Calculated properties

| Compound | Space group | Functional | Result |
|---|---|---|---|
| BiCaCr2O8 | F222, no. 22 | r2SCAN+U | elastic constant (C11) 232 GPa; elastic constant (C12) 70.3 GPa; elastic constant (C13) 71.5 GPa; elastic constant (C22) 107 GPa; elastic constant (C23) 93.7 GPa; elastic constant (C33) 112 GPa |
| IrLa2NiO6 | P21/c, no. 14 | r2SCAN+U | computed least direct gap 0.19 eV |